DFT results

At the r2SCAN meta-GGA level, orthorhombic Hf$_{2}$TiNi$_{4}$Ge$_{4}$ (space group Immm, orthorhombic) shows a longest Ge bond length in the first coordination shell of 2.844 Å.